DFT results

formula; symmetry; functional; result
tetragonal CsAuBr3 perovskite; I4/mmm; BLYP; "cell volume 837.4 Å³; number of formula units Z 4; volume per atom 41.87 Å³"
Ba2TbSbO6; Fm-3m; HSE; "cell volume (Z = 4) 602.0 Å³; volume per atom 15.05 Å³"